When YGaN2 [P-4m2] is calculated with DFT (LDA), the unit cell volume is 56.62 Å³ and the number of formula units Z is 1.

We ran DFT-r2SCAN on MnNiGe [F-43m] and found that its cell volume (Z = 4) is 173.8 Å³.

We ran DFT-PBEsol on Sr2Cu2Zn [Immm] and found that its unit cell volume is 236.0 Å³ and its number of formula units Z is 2.

We ran r2SCAN+U on Cs2NaMnBr6 [C2/m] and found that its volume of the conventional unit cell (Z = 2) is 690.6 Å³.

We ran DFT-r2SCAN on NbW [Cmmm] and found that its cell volume is 67.00 Å³, its number of formula units Z is 2 and its volume per atom is 16.75 Å³.

We ran DFT-PBE on Pb3S2Se [C2/m] and found that its unit-cell volume is 672.7 Å³, its number of atoms in the cell is 24 and its volume per atom is 28.03 Å³.

When Ti3CoSi3Ge [Pm] is calculated with DFT-PBE, the cell volume V is 116.0 Å³, the number of atoms in the cell is 8 and the volume per atom is 14.50 Å³.

We ran SevenNet-0 (machine-learned potential) on KLi2PS4 [I-42m] and found that its volume of the unit cell is 353.1 Å³ and its number of formula units Z is 2.

When Gd3FeIn [Pm-3m] is calculated with PET-OMat-S (machine-learned potential), the volume of the conventional unit cell is 138.1 Å³, the number of atoms in the cell is 5 and the volume per atom is 27.63 Å³.

We ran PET-MAD-S 1.6 (machine-learned potential) on Cd3In2Al [Cmmm] and found that its unit cell volume is 276.3 Å³ and its number of atoms in the cell is 12.

We ran MACE-MPA-0 (machine-learned potential) on TaRuNiCu [Pmmm] and found that its unit cell volume is 53.97 Å³, its number of formula units Z is 1 and its volume per atom is 13.49 Å³.

When RuIn3 [P4_2/mnm] is calculated with MS2, the volume of the conventional unit cell is 353.4 Å³ and the number of formula units Z is 4.

We ran PET-OMat-S (machine-learned potential) on Zr6BSb2 [P-62m] and found that its unit cell volume (Z = 1) is 186.4 Å³.

We ran PET-OMAD-S (machine-learned potential) on KYS2 [R-3m] and found that its unit cell volume (hexagonal axes) is 300.0 Å³, its number of formula units Z is 3 and its volume per atom is 25.00 Å³.

When TiMoAl4 [P2/m] is calculated with EAM (force field) (remark: doubtful: it relaxed to a cell whose proportions differ from the given one's by over 8%), the unit cell volume is 206.6 Å³, the number of formula units Z is 2 and the volume per atom is 17.22 Å³.

We ran DFT-r2SCAN on Y5RhSi4 [P2_1/m] and found that its unit cell volume (20 atoms) is 436.2 Å³.